At the hybrid DFT (HSE06) level, LiScPN3 in Cc shows a formation energy per atom of -1.18 eV/atom.

At the DFT (r2SCAN) level, AlEuLiH6 in F-43m, #216 shows a formation energy per atom of -0.39 eV/atom.